Computed values

r²SCAN+rVV10 run on orthorhombic ordered Hg0.5Zn0.5Te [Pna21, #33] finished: vibrational entropy (50 K) = 21.8 J/(mol K), vibrational entropy (100 K) = 44.8 J/(mol K), vibrational entropy (200 K) = 75.4 J/(mol K), vibrational entropy (298 K) = 94.6 J/(mol K), vibrational entropy (600 K) = 129.0 J/(mol K), vibrational entropy (1000 K) = 154.2 J/(mol K)
r²SCAN+rVV10 run on tetragonal AgCd2GaTe4 [I-42m, #121] finished: vibrational entropy (50 K) = 80.0 J/(mol K), vibrational entropy (100 K) = 171.2 J/(mol K), vibrational entropy (200 K) = 292.8 J/(mol K), vibrational entropy (298 K) = 368.8 J/(mol K), vibrational entropy (600 K) = 506.4 J/(mol K), vibrational entropy (1000 K) = 608.0 J/(mol K)
DFT (r2SCAN) run on monoclinic MgAlO(PO4) [P21/c, #14] finished: vibrational entropy (50 K) = 4.8 J/(mol K), vibrational entropy (100 K) = 22.4 J/(mol K), vibrational entropy (200 K) = 68.0 J/(mol K), vibrational entropy (298 K) = 112.0 J/(mol K), vibrational entropy (600 K) = 216.8 J/(mol K), vibrational entropy (1000 K) = 308.8 J/(mol K)
DFT (r2SCAN) run on trigonal Eu2H3Br [P-3m1, #164] finished: vibrational entropy (50 K) = 26.4 J/(mol K), vibrational entropy (100 K) = 65.4 J/(mol K), vibrational entropy (200 K) = 115.8 J/(mol K), vibrational entropy (298 K) = 151.2 J/(mol K), vibrational entropy (600 K) = 230.4 J/(mol K), vibrational entropy (1000 K) = 299.4 J/(mol K)
r²SCAN+rVV10 run on orthorhombic ordered Ba0.75Sr0.25S [Cmmm, #65] finished: vibrational entropy (50 K) = 9.6 J/(mol K), vibrational entropy (100 K) = 28.4 J/(mol K), vibrational entropy (200 K) = 57.0 J/(mol K), vibrational entropy (298 K) = 75.6 J/(mol K), vibrational entropy (600 K) = 109.8 J/(mol K), vibrational entropy (1000 K) = 135.0 J/(mol K)
DFT (r2SCAN) run on fluorapatite (Ca5(PO4)3F) finished: vibrational entropy (50 K) = 23 J/(mol K), vibrational entropy (100 K) = 97 J/(mol K), vibrational entropy (200 K) = 254 J/(mol K), vibrational entropy (298 K) = 386 J/(mol K), vibrational entropy (600 K) = 680 J/(mol K), vibrational entropy (1000 K) = 928 J/(mol K) [lab value: standard entropy 775.7 J/(mol K) for Ca10(PO4)6F2 (fluorapatite, 298 K, natural)]
r²SCAN+rVV10 run on NaHoSe2 [R-3m] finished: vibrational entropy (50 K) = 18.0 J/(mol K), vibrational entropy (100 K) = 56.8 J/(mol K), vibrational entropy (200 K) = 115.2 J/(mol K), vibrational entropy (298 K) = 152.8 J/(mol K), vibrational entropy (600 K) = 221.2 J/(mol K), vibrational entropy (1000 K) = 271.6 J/(mol K)
r²SCAN+rVV10 run on KSn2Br5 [I4/mcm] finished: vibrational entropy (50 K) = 92.8 J/(mol K), vibrational entropy (100 K) = 198.4 J/(mol K), vibrational entropy (200 K) = 325.6 J/(mol K), vibrational entropy (298 K) = 404.0 J/(mol K), vibrational entropy (600 K) = 541.6 J/(mol K), vibrational entropy (1000 K) = 643.2 J/(mol K)
DFT (r2SCAN) run on tetragonal MnAlSi [I4mm, #107] finished: vibrational entropy (50 K) = 0.9 J/(mol K), vibrational entropy (100 K) = 7.5 J/(mol K), vibrational entropy (200 K) = 31.5 J/(mol K), vibrational entropy (298 K) = 53.7 J/(mol K), vibrational entropy (600 K) = 100.5 J/(mol K), vibrational entropy (1000 K) = 137.4 J/(mol K)
r²SCAN+U run on monoclinic Mg2Mn3O8 [C2/m, #12] finished: vibrational entropy (50 K) = 5 J/(mol K), vibrational entropy (100 K) = 27 J/(mol K), vibrational entropy (200 K) = 101 J/(mol K), vibrational entropy (298 K) = 181 J/(mol K), vibrational entropy (600 K) = 367 J/(mol K), vibrational entropy (1000 K) = 523 J/(mol K)
DFT (r2SCAN) run on monoclinic K3Gd(PO4)2 [P21/m, #11] finished: vibrational entropy (50 K) = 25 J/(mol K), vibrational entropy (100 K) = 92 J/(mol K), vibrational entropy (200 K) = 213 J/(mol K), vibrational entropy (298 K) = 307 J/(mol K), vibrational entropy (600 K) = 505 J/(mol K), vibrational entropy (1000 K) = 671 J/(mol K)
DFT (r2SCAN) run on rhombohedral Al2(SeO4)3 [R-3, #148] finished: vibrational entropy (50 K) = 17 J/(mol K), vibrational entropy (100 K) = 68 J/(mol K), vibrational entropy (200 K) = 184 J/(mol K), vibrational entropy (298 K) = 286 J/(mol K), vibrational entropy (600 K) = 522 J/(mol K), vibrational entropy (1000 K) = 721 J/(mol K)
DFT (r2SCAN) run on tetragonal SmScSi [I4/mmm, #139] finished: vibrational entropy (50 K) = 9.6 J/(mol K), vibrational entropy (100 K) = 33.0 J/(mol K), vibrational entropy (200 K) = 72.6 J/(mol K), vibrational entropy (298 K) = 99.9 J/(mol K), vibrational entropy (600 K) = 150.3 J/(mol K), vibrational entropy (1000 K) = 188.1 J/(mol K)
r²SCAN+rVV10 run on monoclinic Cr2TiTe4 [C2/m, #12] finished: vibrational entropy (50 K) = 31.5 J/(mol K), vibrational entropy (100 K) = 96.6 J/(mol K), vibrational entropy (200 K) = 195.3 J/(mol K), vibrational entropy (298 K) = 260.4 J/(mol K), vibrational entropy (600 K) = 379.4 J/(mol K), vibrational entropy (1000 K) = 468.3 J/(mol K)
r²SCAN+rVV10 run on orthorhombic Sr3TaP3O [Pnma, #62] finished: vibrational entropy (50 K) = 27.2 J/(mol K), vibrational entropy (100 K) = 85.6 J/(mol K), vibrational entropy (200 K) = 181.6 J/(mol K), vibrational entropy (298 K) = 249.6 J/(mol K), vibrational entropy (600 K) = 380.8 J/(mol K), vibrational entropy (1000 K) = 480.8 J/(mol K)
r²SCAN+rVV10 run on monoclinic Y4OsBr4 [C2/c, #15] finished: vibrational entropy (50 K) = 46.8 J/(mol K), vibrational entropy (100 K) = 137.7 J/(mol K), vibrational entropy (200 K) = 270.9 J/(mol K), vibrational entropy (298 K) = 356.4 J/(mol K), vibrational entropy (600 K) = 510.3 J/(mol K), vibrational entropy (1000 K) = 624.6 J/(mol K)